Computed values

Compound & Symmetry & Method & Remark & Net moment [μB/formula unit] \\
\hline
Ac4GeTe3 & Cmmm, No. 65 & r2SCAN+rVV10 & - & 0.00 \\
CaLa2TaSb5 & Cmcm, No. 63 & r²SCAN & - & 0.00 \\
Cu2Co3MnO8 & P4332 & r2SCAN+U & - & 2.00 \\
V2FePt6 & P-62m, No. 189 & r2SCAN+rVV10 & not the ground state & 2.78 \\
Co3Pt4Cu5 & P3m1, No. 156 & HISS & another spin order may be lower & 4.59 \\
SrNi3Ga2 & P6/mmm, No. 191 & r²SCAN & - & 0.00 \\
ZrNb2CrN4 & Cm & GGA-PBE & another spin order may be lower & 1.58 \\
SrPd3 & Pm-3m, No. 221 & r²SCAN & - & 0.00 \\
Au2CoSn & F-43m, No. 216 & rev-vdW-DF2 & another spin order may be lower & 1.28 \\
AmSn(PO4)2 & C2/m, No. 12 & r²SCAN & - & 6.99 \\
HgCd2ZnSe4 & I-4, No. 82 & r2SCAN+rVV10 & - & 0.00 \\
Sr5Ni2Se3 & Cmmm, No. 65 & r²SCAN & - & 0.00 \\
Sc2GeSi & Amm2 & r2SCAN+rVV10 & - & 0.00 \\
La6Mg7Ag5 & P-62m, No. 189 & r²SCAN & - & 0.00 \\
KNa3TeO5 & C2/m, No. 12 & r2SCAN+rVV10 & - & 0.00 \\
MnNiF4 & Cmmm, No. 65 & GGA-PBE & not the ground state & 6.95 \\
Ti4Al2C3 & P-3m1 & r²SCAN & - & 0.00 \\
AgCdCoF6 & P-31c, No. 163 & r²SCAN & another spin order may be lower & 4.00 \\
BaAuSeF & Cmme & HSE06 & - & 0.00 \\
Co3Ga & P6_3/mmc, No. 194 & GGA-PBEsol & - & 3.81 \\
Ti2RhAl & I4/mmm, No. 139 & r²SCAN & - & 0.00 \\
Sr3N2 & Ia-3, No. 206 & r2SCAN+rVV10 & - & 0.00 \\
Fe3Pb & P63/mmc & MS-B86bl & another spin order may be lower & 7.68 \\
rutile MoO2 & - & r²SCAN & - & 2.00 \\
WO3 & P4/nmm, No. 129 & r2SCAN+U+rVV10 & - & 0.00 \\
Hg2CdO3 & Cmcm & r2SCAN+rVV10 & - & 0.00 \\
Sc3CoPt2 & P4/mmm, No. 123 & SCAN & another spin order may be lower & 0.91 \\
TaCo & Pnma & r²SCAN & - & 0.00 \\
Sr4Mg4ZnCo3(PO4)8 & P1, No. 1 & r2SCAN+U & the magnetic order is undecided & 3.00 \\
SnVO2 & R-3m, No. 166 & r²SCAN & - & 0.00 \\
CaMnF6 & R-3 & r2SCAN+SOC & - & 3.00 \\
TlBO3 & R-3c, No. 167 & HSE06 & - & 0.00 \\